DFT results

* Dy5Ge3C (P63/mcm, #193), dilute substitutional O on the C site: DFT (r2SCAN) (remark: Another defect let the crystal relax to a form that is 6 meV per atom lower, so the crystal may be unstable, though in a metal so small a gain may come from the sampling of k-points; with a chemical potential of -0.37 eV for the replaced atom) heat of solution from its element -6.67 eV